DFT results

HSE06 hybrid DFT predicts that Al in place of Si at the interface of C49-TiSi2(021) on Si(110) (1.19×10¹⁴ per cm²) (remark: the contact is strongly strained; an idealized interface; the same calculation in r2SCAN failed its lab check) has an energy difference ΔE for Si-site substitution in bulk-like Si, measured from the main interface site of 1.41 eV, an energy for Si-site substitution in the third atomic layer of Si with respect to the main interfacial site of 0.93 eV, an energy on the substitutional site in the first atomic layer of Si relative to the main interface site of 0.00 eV, a relative energy of the impurity replacing Si in the fourth C49-TiSi2 atomic layer, with respect to the main interface site of 0.16 eV and an E_bulk − E_interface for a substitutional dopant on the Si site of C49-TiSi2, with E_interface taken at the main interface site of 0.13 eV.